Computed values

Q: What does DFT-r2SCAN give for In$_2$RhCo$_2$Sc$_5$ (P4/mbm)?
A: The cell volume is 376.4 Å³ and the number of atoms in the cell is 20.

Task: estimate the DFT-PBEsol result for TlNiSb2 (P-4m2).
Answer: cell volume 113.9 Å³, number of atoms in the cell 4 and volume per atom 28.47 Å³

Task: estimate the PET-MAD-S 1.6 (machine-learned potential) result for Zn$_3$CdBe$_4$S$_8$ (P3m1).
Answer: cell volume 281.6 Å³, number of formula units Z 1 and volume per atom 17.60 Å³

Task: estimate the DFT-r2SCAN result for TlICl$_4$ (Fddd).
Answer: cell volume 1589 Å³ and number of formula units Z 8

Q: What does MACE-MPA-0 (machine-learned potential) give for PtFeSe$_2$ (P-3m1)?
A: The cell volume (Z = 1) is 69.84 Å³.

Task: estimate the r2SCAN+rVV10 result for CdBiBaKO$_6$ (F-43m).
Answer: cell volume 612.0 Å³ and number of formula units Z 4

Q: What does DFT-PBE give for V$_2$N (divanadium nitride) (R-3m)?
A: The cell volume (hexagonal axes, Z = 3) is 96.12 Å³.

Q: What does rVV10 give for AlGa$_2$InSb$_4$ (I-42m)?
A: The cell volume is 512.0 Å³ and the number of formula units Z is 2.

Task: estimate the DFT-r2SCAN result for ordered RuIn$_{0.5}$Ga$_{1.5}$ (C2).
Answer: cell volume (12 atoms) 181.8 Å³ and volume per atom 15.15 Å³

Q: What does DFT-r2SCAN give for LuAsO$_4$ (lutetium orthoarsenate) (Cmcm)?
A: The cell volume is 338.9 Å³ and the number of formula units Z is 4.

Q: What does r2SCAN+rVV10 give for chalcopyrite ZnSiSb$_2$?
A: The cell volume (16 atoms) is 433.8 Å³.

Task: estimate the r2SCAN+rVV10 result for In2S3 (Fddd).
Answer: cell volume (Z = 16) 1811 Å³

Task: estimate the DFT-HSE06 result for AuCu2Ag (P4/mmm).
Answer: cell volume (4 atoms) 59.33 Å³

Task: estimate the DFT-PBEsol result for AgTa (P4/nmm).
Answer: cell volume (Z = 2) 69.04 Å³ and volume per atom 17.26 Å³

Q: What does DFT-r2SCAN give for PdF$_4$ (palladium(IV) fluoride) (Fdd2)?
A: The cell volume is 500.4 Å³, the number of formula units Z is 8 and the volume per atom is 12.51 Å³.

Task: estimate the PBE+D3(BJ) result for BiSbSe2Te (R3m).
Answer: cell volume (hexagonal axes, Z = 3) 433.3 Å³

Task: estimate the MACE-MPA-0 (machine-learned potential) result for Ti$_2$Ge (P4/nmm).
Answer: cell volume 96.28 Å³, number of formula units Z 2 and volume per atom 16.05 Å³

Task: estimate the DFT-r2SCAN result for TiO$_2$ (titanium(IV) oxide) (P4$_2$/nmc).
Answer: cell volume 58.97 Å³ and number of formula units Z 2

Q: What does DFT-r2SCAN give for Y$_3$BS$_2$ (Fddd)?
A: The cell volume is 2004 Å³, the number of atoms in the cell is 96 and the volume per atom is 20.87 Å³.

Task: estimate the MACE-MPA-0 (machine-learned potential) result for Sr4Sn3Ge (Pmm2).
Answer: cell volume 268.9 Å³, number of atoms in the cell 8 and volume per atom 33.61 Å³

Task: estimate the DFT-PBEsol result for Al$_{12}$Ni$_3$CuNb$_8$ (R-3m).
Answer: cell volume (hexagonal axes) 1059 Å³ and number of atoms in the cell 72

Q: What does DFT-r2SCAN give for Fe$_4$Co$_8$Si$_3$Ge (Pm-3m)?
A: The cell volume is 178.0 Å³ and the number of formula units Z is 1.

Q: What does optPBE-vdW give for NbWSSe3 (P3m1)?
A: The cell volume (Z = 1) is 129.9 Å³.

Q: What does DFT-PBE give for Ti2VSi (Fm-3m)?
A: The cell volume (16 atoms) is 234.7 Å³ and the volume per atom is 14.67 Å³.

Q: What does DFT-PBE give for ScGaAlN3 (P3m1)?
A: The cell volume is 148.0 Å³, the number of formula units Z is 2 and the volume per atom is 12.33 Å³.

Task: estimate the r2SCAN+U result for PbNiF6 (R-3).
Answer: cell volume (hexagonal axes, Z = 3) 322.1 Å³

Q: What does DFT-r2SCAN give for Ti$_3$GeSi$_2$ (Pnma)?
A: The cell volume (Z = 4) is 362.9 Å³.

Q: What does DFT-PBEsol give for SnGa$_2$Te (I-42d)?
A: The cell volume is 473.1 Å³ and the number of formula units Z is 4.

Q: What does SOGGA give for EuMn2Sb2 (P-3m1, no. 164) (remark: not the ground state)?
A: The cell volume is 113.7 Å³ and the number of formula units Z is 1.

Q: What does DFT-PBEsol give for MnFe2Ni8 (C2/m)?
A: The cell volume is 235.7 Å³ and the number of formula units Z is 2.

Task: estimate the SevenNet-0 (machine-learned potential) result for SnCuNi$_2$ (Amm2).
Answer: cell volume (16 atoms) 213.3 Å³ and volume per atom 13.33 Å³

Task: estimate the r2SCAN+rVV10 result for ULiBr$_4$ (C2/m).
Answer: cell volume (Z = 2) 371.9 Å³